According to DFT (PBEsol), M-GdNbO4 (+1% uniaxial strain along [010]) has a maximum first-shell bond length around gadolinium of 2.448 Å and a mean lateral strain ε_lat of -0.219 %. At the MACE-MPA-0 (machine-learned potential) level, tetragonal ordered SrYO2I0.5Br0.5 [P4mm] (1 + 1 superlattice) shows a heat of formation of -2.93 eV atom⁻¹. At the r2SCAN+rVV10 level, monoclinic MgSn2Se4 [C2] shows an electron effective mass of 0.93 mₑ. According to r2SCAN meta-GGA, ABW-type LiZnAsO4·H2O has an arsenic 4p occupation number per atom of 1.2, a centroid of the occupied As 4p PDOS (E_VBM = 0) of -4.45 eV, an oxygen 2p occupation number per atom of 5.1 and a centroid of the occupied O 2p PDOS (E_VBM = 0) of -2.41 eV. At the r2SCAN, with independent particles level, orthorhombic ScOs3B4 [Cmcm] (gap: HSE06, wavelength: 365, period: 100, width: 30, height: 100) shows a n (film, λ = 365 nm) of 3.95 and an imaginary part of the film's refractive index at 365 nm of 2.41. At the HSE06 hybrid DFT level, rhombohedral Ca2AsI [R-3m] shows a calculated smallest valence-to-conduction band separation at the same k-point of 2.57 eV and a calculated fundamental gap including spin–orbit effects of 2.09 eV. According to WC, orthorhombic MgMn3STe3 [Amm2] (remark: not the ground state) has a largest local spin magnetic moment μ_spin of 4.286 μB. At the r2SCAN meta-GGA level, triclinic Hf2ON2 [P1] shows an electron DOS effective mass of 0.72 mₑ, a N_C (300 K) of 1.5e+19 cm^-3, an energy separation to the next conduction band of 0.47 eV, a hole effective mass m_p* of 1.4 mₑ, an effective hole mass for density of states calculations of 1.9 mₑ and an effective density of states in the valence band at 300 K of 6.5e+19 cm^-3. According to r2SCAN meta-GGA, cubic La3FeIn [Pm-3m] has a modulus of rigidity of 24.0 GPa, a Young's modulus of elasticity of 62.0 GPa, a Poisson's coefficient ν of 0.29, a theoretical density of 6.73 g cm⁻³, a bulk modulus of 50.0 GPa and an A_U of 0.01. According to MACE-MPA-0 (machine-learned potential), cubic Si4C3Ge [P-43m] (at 4 GPa) has a mean atomic volume of 12.5 Å³/atom. According to r2SCAN and HSE06, orthorhombic Na3Eu(CO3)3 [Ama2] (remark: signs depend on the cell's orientation) has a piezoelectric matrix element d15 (strain-charge form) of -3.7 pC/N, a piezoelectric matrix element d24 (strain-charge form) of -6.0 pC/N, a piezoelectric matrix element d31 (strain-charge form) of -1.8 pC/N, a piezoelectric matrix element d32 (strain-charge form) of -2.9 pC/N and a piezoelectric matrix element d33 (strain-charge form) of 3.3 pC/N. According to r2SCAN meta-GGA, lacunar spinel GaTa4Se8 has a theoretical density of 8.32 g cm⁻³, a formation energy with respect to competing phases of 6 meV per atom, a cohesive energy per atom of 5.10 eV atom⁻¹ and a DOS(E_F) of 0.56 per eV per atom.